Computed values

* barium yttrium oxide (BaY2O4) (Pnma): r²SCAN volume of the conventional unit cell (28 atoms) 436.5 Å³
* InGa3Al4N8 (R3m): PBEsol volume of the conventional unit cell (hexagonal axes) 547.0 Å³, number of atoms in the cell 48
* Tl2Cu2SnS4 (Ibam): r2SCAN+rVV10 volume of the conventional unit cell (Z = 4) 805.3 Å³
* vanadium(IV) sulfide (VS2) (Pa-3): rev-vdW-DF2 volume of the conventional unit cell 199.4 Å³, number of atoms in the cell 12
* Y2TaNbO8 (C2): HSE06 volume of the conventional unit cell (24 atoms) 292.9 Å³
* chalcopyrite BeSiSb2: HSEsol volume of the conventional unit cell (Z = 4) 381.4 Å³
* Ba2Mg4Cu6Si3 (R-3m): r²SCAN volume of the conventional unit cell (hexagonal axes, 45 atoms) 859.5 Å³, volume per atom 19.10 Å³
* Cu3Sn (I4/mmm): r²SCAN volume of the conventional unit cell 111.9 Å³, number of atoms in the cell 8, volume per atom 13.99 Å³
* potassium lutetium tetrafluoride (KLuF4) (R-3m): PBEsol volume of the conventional unit cell (hexagonal axes) 274.2 Å³, number of formula units Z 3, volume per atom 15.24 Å³
* Mg6Zn8Ti9O32 (R-3m): r2SCANh volume of the conventional unit cell (hexagonal axes, Z = 3) 1769 Å³, volume per atom 10.72 Å³
* wurtzite indium monoarsenide (P63mc): PBEsol volume of the conventional unit cell (4 atoms) 113.0 Å³
* BaTeI (Immm): r²SCAN volume of the conventional unit cell (Z = 4) 537.9 Å³
* LaPdHgGa2 (F222): PET-OMat-S (machine-learned potential) volume of the conventional unit cell 430.0 Å³, number of formula units Z 4
* SnGe (Cm): HSE06 volume of the conventional unit cell 461.8 Å³, number of atoms in the cell 16
* NaCl-type hafnium(IV) carbide: PET-OMAD-S (machine-learned potential) volume of the conventional unit cell 97.98 Å³, number of formula units Z 4, volume per atom 12.25 Å³
* Bi4SSe5 (Cm): HSE06+D3 volume of the conventional unit cell 574.5 Å³, number of atoms in the cell 20
* SrCaCuGe3 (Fmmm): r²SCAN volume of the conventional unit cell (48 atoms) 1090 Å³
* Pd2B (P-3m1): r²SCAN volume of the conventional unit cell 38.37 Å³, number of atoms in the cell 3
* Zn2Ge2AsP3 (C2): PBE volume of the conventional unit cell 338.6 Å³, number of atoms in the cell 16
* antifluorite Li6CoO4: MACE-MPA-0 (machine-learned potential) volume of the conventional unit cell (Z = 2) 205.3 Å³
* chalcopyrite zinc silicon diphosphide (I-42d): PET-MAD-S 1.6+D3(BJ) (machine-learned potential) volume of the conventional unit cell (Z = 4) 298.1 Å³, volume per atom 18.63 Å³
* gadolinium chromate(V) (GdCrO4) (I4122): r2SCAN+U volume of the conventional unit cell (24 atoms) 326.4 Å³
* MoTaN (P4/nmm): PBEsol volume of the conventional unit cell (Z = 2) 74.60 Å³
* V5Re6Si (Cmmm): PBEsol volume of the conventional unit cell 323.7 Å³, number of formula units Z 2
* tin(IV) oxide (SnO2) (I-42d): PBE volume of the conventional unit cell (Z = 4) 275.8 Å³
* RhBe8Ga (R-3m): r²SCAN volume of the conventional unit cell (hexagonal axes) 558.0 Å³, number of formula units Z 6, volume per atom 9.300 Å³
* AgCo3CuAl3 (P4mm): MACE-MPA-0 (machine-learned potential) volume of the conventional unit cell 104.2 Å³, number of atoms in the cell 8, volume per atom 13.02 Å³
* SnGe12Si3 (P3m1): GFN1-xTB (tight binding) volume of the conventional unit cell (16 atoms) 388.6 Å³, volume per atom 24.29 Å³
* HgInSnO4 (Pmc21): SCAN volume of the conventional unit cell 193.4 Å³, number of formula units Z 2
* KAuC2 (C2/m): GAM volume of the conventional unit cell (Z = 2) 196.8 Å³
* Sc6CoRu3Ni2 (I4mm): SevenNet-l3i5 (machine-learned potential) volume of the conventional unit cell 388.0 Å³, number of formula units Z 2, volume per atom 16.17 Å³
* CdZnO2 (R3m): r²SCAN volume of the conventional unit cell (hexagonal axes) 166.7 Å³, number of atoms in the cell 12, volume per atom 13.89 Å³